Calculated properties

Compound	Symmetry	Method	Result
rhombohedral InB₄P₅	No. 160	HSE06	conventional cell volume (hexagonal axes, Z = 3) 416.0 Å³
hexagonal SnMn₃	No. 194	r²SCANh	unit cell volume (8 atoms) 142.0 Å³
AlAsO4	F-43m	PBEsol	unit cell volume (24 atoms) 482.1 Å³
hexagonal Al₂TeSe	No. 186	LDA	unit cell volume 214.3 Å³; number of atoms in the cell 8
tetragonal ZnCuCaGe₂	No. 119	r2SCAN	unit cell volume 179.8 Å³; number of formula units Z 2
Sr2SSe	R3m	PET-OMAD-S (machine-learned potential)	unit cell volume (hexagonal axes) 339.6 Å³; number of formula units Z 3
monoclinic SnGeTe₂	No. 8	LDA	unit cell volume 226.7 Å³; number of formula units Z 2; volume per atom 28.34 Å³
trigonal WHfCN	No. 156	r2SCAN	conventional cell volume (Z = 1) 44.71 Å³
orthorhombic Ir₁₁Ru	No. 65	r2SCAN	volume of the unit cell (Z = 2) 339.4 Å³; volume per atom 14.14 Å³
hexagonal SnAg₃	No. 194	r²SCAN+rVV10	unit-cell volume 147.8 Å³; number of formula units Z 2
chalcopyrite AgGaSe2	I-42d	HSE06	conventional cell volume 401.2 Å³; number of atoms in the cell 16
trigonal Al₂FeS₄	No. 164	r²SCAN+rVV10	unit cell volume (Z = 1) 139.1 Å³
Ta4Ru2C3N3	P-62m	PBEsol	unit cell volume 126.3 Å³; number of formula units Z 1
rhombohedral KCsH₂	No. 160	B3LYP	unit cell volume (hexagonal axes) 340.6 Å³; number of atoms in the cell 12
rhombohedral TiCaO₃	No. 148	PBEsol	volume of the unit cell (hexagonal axes, 30 atoms) 357.9 Å³; volume per atom 11.93 Å³
LaTaO4	P2/c	PBEsol	cell volume V (Z = 2) 162.7 Å³